PdIn in Pm-3m by r2SCAN+SOC -> N(E) within ~0.4 eV of EF 0.340 states/eV per atom
CSe2 in C2/c by DFT (LDA) -> calculated Eg 1.6 eV